{"compound": "NiNa4PoO6", "space_group": "#2", "method": "r2SCAN+U", "magnetization [T]": 0.16}
{"compound": "AgCo6Y12", "space_group": "#204", "method": "DFT-r2SCAN", "magnetization [T]": 0.019, "electron spin polarisation at εF [%]": 38}
{"compound": "Sn2Nb3Ti3", "space_group": "#155", "method": "DFT-r2SCAN", "magnetization [T]": 0.14, "electron spin polarisation at εF [%]": 9}
{"compound": "PuMgKCl6", "space_group": "#163", "method": "r2SCAN+U", "magnetization [T]": 0.21}
{"compound": "IrCrSbO6", "space_group": "#102", "method": "r2SCAN+U", "magnetization [T]": 0.24}
{"compound": "Rh6CrW", "space_group": "#123", "method": "DFT-r2SCAN", "magnetization [T]": 0.23, "electron spin polarisation at εF [%]": 37}
{"compound": "EuAu", "space_group": "Pnma", "method": "DFT-r2SCAN", "magnetization [T]": 1.55, "electron spin polarisation at εF [%]": 35}
{"compound": "ZnF3", "space_group": "#167", "method": "DFT-r2SCAN", "magnetization [T]": 0.24, "electron spin polarisation at εF [%]": -97}
{"compound": "Sc2P", "space_group": "P4/nmm", "method": "DFT-r2SCAN", "magnetization [T]": 0.060, "electron spin polarisation at εF [%]": 13}
{"compound": "Sr2CoRhIn4", "space_group": "Amm2", "method": "DFT-r2SCAN", "magnetization [T]": 0.077, "electron spin polarisation at εF [%]": -8}
{"compound": "IrCrHf2", "space_group": "#225", "method": "DFT-r2SCAN", "magnetization [T]": 0.15, "electron spin polarisation at εF [%]": -84}
{"compound": "VMoCo6", "space_group": "P-6m2", "method": "DFT-r2SCAN", "magnetization [T]": 0.39, "electron spin polarisation at εF [%]": -29}
{"compound": "RhMnO4", "space_group": "#109", "method": "r2SCAN+U", "magnetization [T]": 0.39, "electron spin polarisation at εF [%]": 100}
{"compound": "Ir5Ce2B4", "space_group": "#69", "method": "DFT-r2SCAN", "magnetization [T]": 0.15, "electron spin polarisation at εF [%]": 48}
{"compound": "Pt5MnTi4", "space_group": "#47", "method": "DFT-r2SCAN", "magnetization [T]": 0.099, "electron spin polarisation at εF [%]": -20}
{"compound": "Np2NaCl8", "space_group": "#2", "method": "r2SCAN+rVV10", "magnetization [T]": 0.27}
{"compound": "CaY3Mg4", "space_group": "P4/mmm", "method": "DFT-r2SCAN", "magnetization [T]": 0.020, "electron spin polarisation at εF [%]": -3}
{"compound": "Sr21In8Pb7", "space_group": "Fm-3m", "method": "DFT-r2SCAN", "magnetization [T]": 0.009, "electron spin polarisation at εF [%]": -29}
{"compound": "Am3TaO6", "space_group": "P21/c", "method": "DFT-r2SCAN", "magnetization [T]": 1.60}
{"compound": "Pd3Cu", "space_group": "Imm2", "method": "DFT-r2SCAN", "magnetization [T]": 0.14, "electron spin polarisation at εF [%]": -41}
{"compound": "VCeF6", "space_group": "#12", "method": "r2SCAN+U", "magnetization [T]": 0.24}
{"compound": "Ni17Ca2", "space_group": "#166", "method": "DFT-r2SCAN", "magnetization [T]": 0.51, "electron spin polarisation at εF [%]": -67}
{"compound": "NbNa2F6", "space_group": "#136", "method": "DFT-r2SCAN", "magnetization [T]": 0.091}
{"compound": "NpCe3Tl3Se8", "space_group": "#166", "method": "r2SCAN+rVV10", "magnetization [T]": 0.14}